DFT results

Within r2SCAN, Ti₃InGa₂ in No. 123 is found to have a unit-cell volume of 99.66 Å³ and a number of atoms in the cell of 6.
HfGeN₂ in No. 123 was studied in LAK, where its unit cell volume (Z = 1) equals 48.12 Å³.
chalcopyrite ZnSnAs₂ was studied in PET-OMAD-S (machine-learned potential), where its cell volume V (16 atoms) equals 401.0 Å³.
Within r2SCAN, AuAg₉InBi in No. 38 is found to have a unit-cell volume of 450.2 Å³, a number of formula units Z of 2 and a volume per atom of 18.76 Å³.
Within r2SCAN, cubic BaTiO₃ is found to have a unit-cell volume of 63.88 Å³ and a number of atoms in the cell of 5.
Within r2SCAN, Zr3Ni3Sb4 in I-43d is found to have a cell volume of 751.8 Å³ and a number of formula units Z of 4.
Tl₂CaO₂ in No. 166 was studied in r2SCAN, where its conventional cell volume (hexagonal axes) equals 294.1 Å³ and its number of atoms in the cell equals 15.
Within rev-vdW-DF2, TiMo₃S₆Te₂ in No. 156 is found to have a cell volume (Z = 1) of 236.1 Å³ and a volume per atom of 19.68 Å³.